Calculated properties

Formula; Symmetry; Theory; Remark; Result
Mg4Te3Se; R3m; r2SCAN and r2SCAN+rVV10; signs depend on the cell's orientation; "ions' part of the Pockels coefficient (r33) -0.81 pm/V; ions' part of the Pockels coefficient (r22) -0.39 pm/V; ions' part of the Pockels coefficient (r13) 0.15 pm/V; ions' part of the Pockels coefficient (r51) 0.26 pm/V"
Zn2(BO3)(OH); P2_1; r2SCAN; signs depend on the cell's orientation; "ions' part of the Pockels coefficient (r32) -0.74 pm/V; ions' part of the Pockels coefficient (r12) -0.83 pm/V; ions' part of the Pockels coefficient (r43) -0.44 pm/V; ions' part of the Pockels coefficient (r63) -0.22 pm/V; ions' part of the Pockels coefficient (r22) -0.70 pm/V; ions' part of the Pockels coefficient (r52) -0.09 pm/V"
Li8GeO6; P6_3cm; r2SCAN; signs depend on the cell's orientation; "ions' part of the Pockels coefficient (r33) 1.00 pm/V; ions' part of the Pockels coefficient (r13) -0.70 pm/V; ions' part of the Pockels coefficient (r51) -0.54 pm/V"
MgZnSi2P4; I-4; r2SCAN; signs depend on the cell's orientation; "ions' part of the Pockels coefficient (r63) 0.17 pm/V; ions' part of the Pockels coefficient (r41) 0.21 pm/V; ions' part of the Pockels coefficient (r13) -0.04 pm/V; ions' part of the Pockels coefficient (r51) 0.02 pm/V"
Ba3Sr3As4P2; P-62m; r2SCAN and r2SCAN+rVV10; signs depend on the cell's orientation; ions' part of the Pockels coefficient (r11) 0.86 pm/V
CuZn2AlS4; I-42m; r2SCAN; signs depend on the cell's orientation; "ions' part of the Pockels coefficient (r41) 0.73 pm/V; ions' part of the Pockels coefficient (r63) 0.48 pm/V"
Cu2GaAlS4; I-4; r2SCAN; signs depend on the cell's orientation; "ions' part of the Pockels coefficient (r41) -0.81 pm/V; ions' part of the Pockels coefficient (r63) -0.75 pm/V; ions' part of the Pockels coefficient (r51) -0.05 pm/V; ions' part of the Pockels coefficient (r13) -0.06 pm/V"
La3ZnAlS7; P63; r2SCAN; signs depend on the cell's orientation; "ions' part of the Pockels coefficient (r33) 0.94 pm/V; ions' part of the Pockels coefficient (r13) -0.97 pm/V; ions' part of the Pockels coefficient (r51) 0.03 pm/V; ions' part of the Pockels coefficient (r41) -0.16 pm/V"
MgZnS2; Pna2_1; r2SCAN; signs depend on the cell's orientation; "ions' part of the Pockels coefficient (r33) 0.30 pm/V; ions' part of the Pockels coefficient (r42) -0.02 pm/V; ions' part of the Pockels coefficient (r51) -0.06 pm/V; ions' part of the Pockels coefficient (r13) -0.08 pm/V; ions' part of the Pockels coefficient (r23) -0.10 pm/V"
Bi2Cu2O2SeS; P4mm; r2SCAN; signs depend on the cell's orientation; "ions' part of the Pockels coefficient (r33) 4.46 pm/V; ions' part of the Pockels coefficient (r13) 1.87 pm/V; ions' part of the Pockels coefficient (r51) 1.14 pm/V"
Ba5OSe4; I4; r2SCAN and r2SCAN+rVV10; signs depend on the cell's orientation; "ions' part of the Pockels coefficient (r51) 6.95 pm/V; ions' part of the Pockels coefficient (r33) -0.43 pm/V; ions' part of the Pockels coefficient (r13) 0.72 pm/V; ions' part of the Pockels coefficient (r41) -0.40 pm/V"
SrAg2SiSe3S; P1; r2SCAN and r2SCAN+rVV10; signs depend on the cell's orientation; "ions' part of the Pockels coefficient (r11) -1.26 pm/V; ions' part of the Pockels coefficient (r43) 1.46 pm/V; ions' part of the Pockels coefficient (r22) -1.05 pm/V; ions' part of the Pockels coefficient (r32) 1.37 pm/V; ions' part of the Pockels coefficient (r53) 0.99 pm/V; ions' part of the Pockels coefficient (r21) 1.01 pm/V"
Ca2InAlS5; Cmc2_1; r2SCAN; signs depend on the cell's orientation; "ions' part of the Pockels coefficient (r23) 2.77 pm/V; ions' part of the Pockels coefficient (r13) 0.84 pm/V; ions' part of the Pockels coefficient (r33) 0.65 pm/V; ions' part of the Pockels coefficient (r51) -0.23 pm/V; ions' part of the Pockels coefficient (r42) 0.12 pm/V"
Mo3Se2S4; P3m1; r2SCAN and r2SCAN+rVV10; signs depend on the cell's orientation; "ions' part of the Pockels coefficient (r33) 0.03 pm/V; ions' part of the Pockels coefficient (r51) -0.05 pm/V; ions' part of the Pockels coefficient (r13) 0.00 pm/V; ions' part of the Pockels coefficient (r22) 0.03 pm/V"
KNdSiS4; P2_1; r2SCAN and r2SCAN+rVV10; signs depend on the cell's orientation; "ions' part of the Pockels coefficient (r22) -0.64 pm/V; ions' part of the Pockels coefficient (r32) 0.71 pm/V; ions' part of the Pockels coefficient (r12) 0.78 pm/V; ions' part of the Pockels coefficient (r52) -0.61 pm/V; ions' part of the Pockels coefficient (r43) 0.08 pm/V; ions' part of the Pockels coefficient (r61) -0.05 pm/V"
ZrSe2; P6_3mc; r2SCAN and r2SCAN+rVV10; signs depend on the cell's orientation; "ions' part of the Pockels coefficient (r33) 0.17 pm/V; ions' part of the Pockels coefficient (r51) -1.64 pm/V; ions' part of the Pockels coefficient (r13) 0.06 pm/V"
Ba4Ti3O10; Fmm2; r2SCAN; signs depend on the cell's orientation; "ions' part of the Pockels coefficient (r33) -19.7 pm/V; ions' part of the Pockels coefficient (r51) -13.7 pm/V; ions' part of the Pockels coefficient (r13) -9.74 pm/V; ions' part of the Pockels coefficient (r42) -8.14 pm/V; ions' part of the Pockels coefficient (r23) -7.28 pm/V"
In3AlN4; Cm; r2SCAN; signs depend on the cell's orientation; "ions' part of the Pockels coefficient (r21) -0.95 pm/V; ions' part of the Pockels coefficient (r33) -0.39 pm/V; ions' part of the Pockels coefficient (r23) -0.48 pm/V; ions' part of the Pockels coefficient (r62) -0.56 pm/V; ions' part of the Pockels coefficient (r13) 1.09 pm/V; ions' part of the Pockels coefficient (r42) -0.35 pm/V"
Ca5Ga6O14; Cmc2_1; r2SCAN; signs depend on the cell's orientation; "ions' part of the Pockels coefficient (r42) 0.58 pm/V; ions' part of the Pockels coefficient (r13) 0.33 pm/V; ions' part of the Pockels coefficient (r51) 0.11 pm/V; ions' part of the Pockels coefficient (r33) -0.12 pm/V; ions' part of the Pockels coefficient (r23) -0.02 pm/V"
ZrTi2O6; Cm; r2SCAN; signs depend on the cell's orientation; "ions' part of the Pockels coefficient (r42) 8.36 pm/V; ions' part of the Pockels coefficient (r11) 5.04 pm/V; ions' part of the Pockels coefficient (r23) 4.33 pm/V; ions' part of the Pockels coefficient (r33) 4.87 pm/V; ions' part of the Pockels coefficient (r31) 2.31 pm/V; ions' part of the Pockels coefficient (r62) 1.89 pm/V"
wurtzite CdTe; -; r2SCAN and r2SCAN+rVV10; signs depend on the cell's orientation; "ions' part of the Pockels coefficient (r33) -0.87 pm/V; ions' part of the Pockels coefficient (r13) 0.61 pm/V; ions' part of the Pockels coefficient (r51) 0.46 pm/V"